Calculated properties

Crystal; Symmetry; Functional; Result
K2PdF5; P4/mmm; r2SCAN+rVV10; unit cell volume (8 atoms) 136.6 Å³
monoclinic Sc6GeAs2Te3; C2/m; DFT-r2SCAN; unit cell volume (Z = 2) 553.2 Å³
Ag2HgCdF8; F222; DFT-r2SCAN; unit cell volume (48 atoms) 656.2 Å³
AlB2-type UB2; -; optB88-vdW; unit cell volume (3 atoms) 33.57 Å³
hexagonal CdScGe; P63mc; SevenNet-l3i5 (machine-learned potential); "unit cell volume 122.8 Å³; number of atoms in the cell 6"
cubic VTe2; Pa-3; DFT-r2SCAN; "unit cell volume 313.2 Å³; number of atoms in the cell 12"
In3GaN4; P3m1; MACE-MPA-0 (machine-learned potential); unit cell volume (8 atoms) 120.5 Å³
orthorhombic WBi2O6; Aea2; DFT-r2SCAN; "unit cell volume 502.2 Å³; number of atoms in the cell 36"
HfOI2; Cm; DFT (LDA); "unit cell volume 180.5 Å³; number of atoms in the cell 8"
Ti3TaN; Pm-3m; DFT-PBEsol; "unit cell volume 70.35 Å³; number of atoms in the cell 5; volume per atom 14.07 Å³"
monoclinic InSc2Y3N6; Cm; DFT-PBEsol; "unit cell volume 312.2 Å³; number of formula units Z 2; volume per atom 13.01 Å³"
In2GaN3; I-4m2; DFT-PBE; unit cell volume (Z = 2) 174.7 Å³